First-principles data

hexagonal Ti3Sn (spin polarisation off) was studied in r2SCAN, where its volume equals 18 Å³/atom. monoclinic MgMnAu6 (C2/m, No. 12) was studied in r2SCAN, where its volume equals 17 Å³/atom. monoclinic PdAu6In2 (C2/m, No. 12) was studied in r2SCAN, where its volume equals 18 Å³/atom. Within r2SCAN, cubic ScZr3C (Pm-3m, No. 221) is found to have a volume of 20 Å³/atom.